TlVPS₅ (space group C2/m) / r2SCAN / average QTAIM atomic volume of Tl 32.2 Å3 / average QTAIM atomic volume of V 9.2 Å3 / average QTAIM atomic volume of P 9.7 Å3 / average QTAIM atomic volume of S 29.1 Å3
BaSrSi4O4N4 (space group P1) / r2SCAN / average QTAIM atomic volume of Ba 24.3 Å3 / average QTAIM atomic volume of Sr 18.0 Å3 / average QTAIM atomic volume of Si 3.0 Å3 / average QTAIM atomic volume of O 16.9 Å3 / average QTAIM atomic volume of N 16.3 Å3
PdAg3 (space group I4/mmm) / r2SCAN / average QTAIM atomic volume of Pd 17.3 Å3 / average QTAIM atomic volume of Ag 16.4 Å3
Zr₂Fe₃Co (space group R3̄m) / r2SCAN / average QTAIM atomic volume of Zr 14.4 Å3 / average QTAIM atomic volume of Fe 14.8 Å3 / average QTAIM atomic volume of Co 15.4 Å3